DFT results

We ran HSE03 on tetragonal MgMnCo₂ (space group P4/mmm) (-2.25% (001) biaxial strain, out-of-plane dimension fixed) (remark: doubtful: it relaxed to a cell whose proportions differ from the given one's by over 8%; without LO-TO splitting) and found that its maximum zone-center phonon frequency (no LO-TO splitting) is 266 1/cm.
When cubic TiFeCoGa (space group F4̄3m) is calculated with DFT-PBEsol (remark: without LO-TO splitting), the maximum zone-center phonon frequency (no LO-TO splitting) is 278 1/cm.
We ran hybrid DFT (HSE06) on tetragonal ScAlN₂ (space group P4/nmm) (under 3 GPa) (remark: without LO-TO splitting) and found that its maximum zone-center phonon frequency (no LO-TO splitting) is 824 1/cm.
When orthorhombic NdGaO₃ is calculated with DFT (r2SCAN) (remark: without LO-TO splitting), the maximum zone-center phonon frequency (no LO-TO splitting) is 695 1/cm.
When trigonal Ti₆O (space group P3̄1m) (+2.4% [0001] uniaxial strain) is calculated with GFN1-xTB (tight binding) (remark: without LO-TO splitting), the maximum zone-center phonon frequency (no LO-TO splitting) is 307 1/cm.
When trigonal TiTa₃Nb₂C₆ (space group P3m1) is calculated with DFT-PBEsol (remark: without LO-TO splitting), the maximum zone-center phonon frequency (no LO-TO splitting) is 689 1/cm.
We ran rVV10 on Hf2Zr3Se10 (space group C2/m) (remark: without LO-TO splitting) and found that its maximum zone-center phonon frequency (no LO-TO splitting) is 238 1/cm.
We ran SevenNet-l3i5 (machine-learned potential) on Zr2Hf3Ir (space group R-3m) (remark: without LO-TO splitting) and found that its maximum zone-center phonon frequency (no LO-TO splitting) is 186 1/cm.
We ran DFT (r2SCAN) on monoclinic MgP₂O₆ (space group C2/c) (remark: without LO-TO splitting) and found that its maximum zone-center phonon frequency (no LO-TO splitting) is 1347 1/cm.
We ran DFT (r2SCAN) on tetragonal Fe₅B₃ (space group I4/mcm) (remark: without LO-TO splitting) and found that its maximum zone-center phonon frequency (no LO-TO splitting) is 716 1/cm.
We ran r2SCAN+rVV10 on monoclinic Ti₄S₅Se₃ (space group Pm) (in the Zr₄S₅Se₃ lattice) (remark: doubtful: a control may not isolate what it is meant to, or may not be quite as described; without LO-TO splitting) and found that its maximum zone-center phonon frequency (no LO-TO splitting) is 359 1/cm.
We ran PET-OMat-S (machine-learned potential) on tetragonal YRu₂P₂ (space group I4/mmm) (remark: without LO-TO splitting) and found that its maximum zone-center phonon frequency (no LO-TO splitting) is 410 1/cm.
We ran PET-OMat-S (machine-learned potential) on cubic Mo₃Ni (space group Pm3̄n) (remark: without LO-TO splitting) and found that its maximum zone-center phonon frequency (no LO-TO splitting) is 286 1/cm.
We ran DFT (r2SCAN) on orthorhombic Zn₂(SeO₃)F₂ (space group Pnma) (remark: without LO-TO splitting) and found that its maximum zone-center phonon frequency (no LO-TO splitting) is 848 1/cm.
We ran r2SCAN+rVV10 on orthorhombic LaScTe₃ (space group Pnma) (remark: without LO-TO splitting) and found that its maximum zone-center phonon frequency (no LO-TO splitting) is 237 1/cm.
When WCo3Al2 (space group P4/mmm) (+1.5% biaxial strain in the (001) plane) is calculated with EAM (force field) (remark: doubtful: it relaxed to a cell whose proportions differ from the given one's by over 8%; without LO-TO splitting), the maximum zone-center phonon frequency (no LO-TO splitting) is 292 1/cm.